r2SCAN run on HfNi2Pt (100) in No. 123, top layer NiPt, then HfNi and, on the other side, top layer HfNi, then NiPt finished: mean surface energy = 2.44 J/m², mean tensile surface stress averaged over directions = 3.5 N/m
r2SCAN run on TiTa6Nb in Amm2 finished: bulk modulus = 178 GPa